Simulation summary

La2InSi2 (space group P4/mbm, no. 127)
functional: DFT (r2SCAN)
average volume of lanthanum atoms by Bader partitioning: 23.6 Å^3
average volume of indium atoms by Bader partitioning: 29.4 Å^3
average volume of silicon atoms by Bader partitioning: 25.7 Å^3

Cu2Sb-type MnAlGe (space group P4/nmm), -1% biaxial strain in the (110) plane
functional: DFT (LDA)
near-Fermi-level density of states (DOS, window half-width ≈ 0.2 eV): 0.643 states/eV per atom
near-E_F spin polarization: -41.74 %
largest atomic spin magnetic moment: 1.930 Bohr magnetons
E_strained − E_unstrained: 2.693 meV/atom
direction-averaged in-plane stress σ_ip (positive for tension): -2.839 GPa
measured: unstrained MnAlGe (Cu2Sb type, P4/nmm): ordered moment = 1.7 μB (for Mn, M(I) site)

(101) Hf2NiRuSb2 surface (space group I-42d, no. 122), top layer Ni, then HfSb and Ni, from the bulk band edges
functional: DFT (r2SCAN)
CBM depth below vacuum: 3.46 eV

Rb3PaNp3S8 (space group R-3m, no. 166)
functional: r²SCAN+rVV10
theoretical E_g^dir: 0.29 eV

Ba2MgCd3Ge4 (space group C222, no. 21), -1% biaxial strain in the (001) plane
functional: DFT (r2SCAN)
remark: doubtful
near-Fermi-level density of states (DOS, window half-width ≈ 0.2 eV): 0.248 states/eV per atom

alpha-FeP4 (space group P21/c), O on P's site, site 4e at 0.35 0.11 0.15
functional: r²SCAN with HSE06 band edges
number of unpaired spins in charge state +1: 0.00
number of unpaired spins in charge state 0: 1

PtTe2/PbI2 bilayer
functional: HSE06 with r²SCAN's spin-orbit shift
theoretical energy gap of PbI2: 2.54 eV
theoretical energy gap of PtTe2: 0.646 eV

CaAl2Te4 (space group P4/nbm), at 600 K
functional: r²SCAN+rVV10
v_median of heat carriers along the axis of smallest κ: 1.4 km s⁻¹
median lifetime of heat-carrying phonons along the direction of lowest thermal conductivity: 5.0 ps

Zr2RuPdSb2 (space group I-42d, no. 122)
functional: DFT (r2SCAN)
EFG V_zz (Zr): -3.23 ×10²¹ V/m²
asymmetry parameter of the electric field gradient at Zr: 0.90
abs(C_Q) for Zr: 13.7 MHz
highest zero-field quadrupole resonance frequency of the Zr nuclei: 3.69 MHz
EFG V_zz (Ru): 0.59 ×10²¹ V/m²
asymmetry parameter of the electric field gradient at Ru: 0.00

La4GeTe3 (space group Cmmm, no. 65)
functional: r²SCAN+rVV10
absorption cross section per unit volume of a small sphere in water from 400 to 700 nm: 14 μm²/μm³
absorption cross section per unit volume of a small sphere in water from 700 to 1350 nm: 14 μm²/μm³

BiAuO2 (space group P21/m)
functional: Meep, on r²SCAN with the gap of HSE06
wire-grid polarisation extinction ratio for 248 nm light: 45.2 dB
transmission of the wire grid at 248 nm: 42 %

FrAs4O6I (space group P6/mmm, no. 191)
functional: r²SCAN+rVV10
E_f: -1.41 eV/atom

NbCoNiGa (space group F-43m, no. 216)
functional: DFT (r2SCAN)
Nb 4d partial density of states at the Fermi level per eV per Nb atom: 0.67
Co 3d partial density of states at the Fermi level per eV per Co atom: 0.47
Ni 3d partial density of states at the Fermi level per eV per Ni atom: 0.74
Ga 4s partial density of states at the Fermi level per eV per Ga atom: 0.008
Ga 4p partial density of states at the Fermi level per eV per Ga atom: 0.10

stannite Ag2CdGeSe4, N_{Se}, in the growth that favours it most
functional: r²SCAN+rVV10 with HSE06 band edges
energy of defect formation with the Fermi level at the gap centre: 3.01 eV

Cr2Rh3Cu (space group P4/mmm, no. 123)
functional: DFT (r2SCAN)
d ln M/d ln V: 1.25
K: 195 GPa

Cu2Hg3Ga2S2Cl6 (space group P-1, no. 2)
functional: HSEsol
theoretical E_g^dir: 3.31 eV
bandgap calculated with spin–orbit coupling (SOC): 3.27 eV
ρ_calc: 4.39 g/cm^3
E_compound − E_competing phases: 56 meV/atom